Crystal  Space group  System  Method  Result
CuAl2-type Ta2Ni  -  (100) biaxial strain, ε = -1%  PBEsol  density of states within about 0.2 eV of the Fermi energy 0.967 states/eV per atom; strain energy 3.384 meV atom⁻¹; mean in-plane stress σ∥ (positive = tensile) -3.676 GPa
La6Pt5  No. 12  -  r2SCAN  number of 5d electrons per lanthanum atom in filled states 2.0; centre of gravity of the occupied La 5d states with respect to the Fermi energy -2.71 eV; number of 4f electrons per lanthanum atom in filled states 0.2; centre of gravity of the occupied La 4f states with respect to the Fermi energy -2.67 eV; number of 5d electrons per platinum atom in filled states 8.9; centre of gravity of the occupied Pt 5d states with respect to the Fermi energy -3.64 eV
Ga2Br2Cl  No. 2  -  r2SCAN+rVV10 shifted to the HSE06 gap  long-wavelength refractive index 2.20; ε_inf 4.86; n at 589 nm 2.40; long-wavelength birefringence 0.257; birefringence at 589 nm 0.548; lowest photon energy with direct absorption coefficient α_dir ≥ 1 μm⁻¹ 2.64 eV
Cs3PrPm2S6  No. 12  -  r2SCAN+rVV10  splitting of the top two valence bands 0.00 eV